Computed values

[r²SCAN] Ba3AuO4 in Pmma: magnetic moment = 0.00 μB per formula unit
[LDA] GdNi in Cmcm (remark: in its own antiferromagnetic order): magnetic moment per formula unit = 0.00 μB
[r²SCAN] Ca4LaBiTe4 in I4/m: magnetic moment per formula unit = 0.00 μB
[r²SCAN] Nb3Ir in Pm-3n: magnetic moment = 0.00 μB per formula unit
[r²SCAN] Ni2Po2F in R-3m: magnetic moment = 0.00 μB per formula unit
[r²SCAN] Sn2GeO6 in P-421m: total spin moment per formula unit = 0.00 μB
[r²SCAN] AgPbSI in P3m1: total magnetic moment = 0.00 μB per formula unit
[LDA] Co3Au3Sn2 in R3m (remark: another spin order may be lower): magnetic moment = 3.45 μB/formula unit